Computed values

When CaZn₂Ag₂ (space group I4/mmm, #139) is calculated with PBEsol, the density of states within about 0.2 eV of the Fermi level is 0.442 states/eV per atom, the shear modulus (Hill average) is 18.65 GPa, the Young's modulus (Hill average) is 51.24 GPa, the elastic constant C11 is 73.74 GPa, the elastic constant C12 is 57.08 GPa and the elastic constant C13 is 65.74 GPa.
We ran PBEsol on the (110) surface of Sc3Pd2Zn (space group P4/mmm) (7.0 Å film) (remark: doubtful) and found that its density of states within about 0.2 eV of the Fermi level is 0.753 states/eV per atom.
When HfPtPd₂ (space group P4/mmm, #123) is calculated with r²SCAN, the density of states within about 0.2 eV of the Fermi level is 0.186 states/eV per atom and the mean Fermi velocity is 3.521 10⁵ m/s.
When SnSi₈C (space group R3m, #160) ([112̄0] axis strained uniaxially by -2.4%) is calculated with PBEsol, the density of states within about 0.2 eV of the Fermi level is 0.131 states/eV per atom, the energy relative to the unstrained cell is 4.323 meV/atom and the uniaxial stress, positive in tension is -2.850 GPa.